First-principles data

compound  space group  system  functional  remark  result
Li2CdSnS4  I-42m  -  r²SCAN+D3(BJ)  -  mean electronic dielectric constant ε∞ 4.689; directionally averaged long-wavelength refractive index 2.166; signed birefringence (nε − nω) -0.088
LuZnPO  R-3m  -2.4% uniaxial strain along [1-100], other dimensions held  r²SCAN  doubtful  mean electronic dielectric constant ε∞ 7.799; directionally averaged long-wavelength refractive index 2.793
Cs5HBr2F2  C2/m  -  r²SCAN  -  mean electronic dielectric constant ε∞ 2.524; directionally averaged long-wavelength refractive index 1.589
MgIn2SeS2Te  P1  -  GGA-PBEsol  doubtful  mean electronic dielectric constant ε∞ 6.926; directionally averaged long-wavelength refractive index 2.632
BaGeS2  Pm  -  GGA-PBEsol  doubtful  mean electronic dielectric constant ε∞ 8.703; directionally averaged long-wavelength refractive index 2.950
Cu3Au3As2  Fmmm  -  r²SCAN+D3(BJ)  doubtful  mean electronic dielectric constant ε∞ 10.36; directionally averaged long-wavelength refractive index 3.218
Rb2LaYO4  P2/m  -  LDA  -  mean electronic dielectric constant ε∞ 3.850; directionally averaged long-wavelength refractive index 1.962
BeZn4Se4Te  Imm2  -  GGA-PBEsol  doubtful  mean electronic dielectric constant ε∞ 7.533; directionally averaged long-wavelength refractive index 2.745
TiSnS2Te2  C2  -  GGA-PBEsol  doubtful  mean electronic dielectric constant ε∞ 7.810; directionally averaged long-wavelength refractive index 2.795
CsRbLi2Br4  Imm2  -  GGA-PBEsol  -  mean electronic dielectric constant ε∞ 2.859; directionally averaged long-wavelength refractive index 1.691
KNa2PO3S  Cm  (001) biaxial strain, ε = -0.5%  r²SCAN+D3(BJ)  -  mean electronic dielectric constant ε∞ 2.650; directionally averaged long-wavelength refractive index 1.628
CdAlInO4  Imma  -  r²SCAN  -  mean electronic dielectric constant ε∞ 3.981; directionally averaged long-wavelength refractive index 1.995
Tl2NaInF6  I4/m  -  GGA-PBEsol  -  mean electronic dielectric constant ε∞ 3.029; directionally averaged long-wavelength refractive index 1.740; signed birefringence (nε − nω) 0.009
SrNiSeO6  P312  at 6 GPa  SG4  doubtful  mean electronic dielectric constant ε∞ 5.828; directionally averaged long-wavelength refractive index 2.414
CdZn5S4Se2  P3m1  +6.75% shear strain between [0001] and [11-20]  r²SCAN+D3(BJ)  -  mean electronic dielectric constant ε∞ 5.798; directionally averaged long-wavelength refractive index 2.408
Cs3KAg2As2  Pm  -  GGA-PBEsol  doubtful  mean electronic dielectric constant ε∞ 7.298; directionally averaged long-wavelength refractive index 2.701